1. CdI2-type FeCl₂: rev-vdW-DF2 volume of the unit cell (Z = 1) 60.42 Å³